Calculated properties

monoclinic Sr4P3N (Cm, no. 8); DFT-r2SCAN; volume of the unit cell 501.4 Å³; number of atoms in the cell 16; volume per atom 31.34 Å³
tetragonal copper cadmium indium sulfide CuCd2InS4 (I-42m, no. 121); r2SCAN+rVV10; cell volume 366.6 Å³; number of atoms in the cell 16; volume per atom 22.91 Å³